At the r²SCAN level, SrYCuSe2S (Cmcm) shows an energy above hull (E_hull) of 0.0 meV per atom, a cohesive energy (E_coh) of 4.83 eV atom⁻¹ and a density of 5.11 g cm⁻³.